Computed values

We ran DFT (PBE) on 2H-copper scandium oxide [P63/mmc] and found that its volume of the unit cell (Z = 2) is 104.5 Å³. When chalcopyrite zinc germanium diarsenide [I-42d] is calculated with r²SCANh, the volume of the unit cell is 358.5 Å³ and the number of atoms in the cell is 16.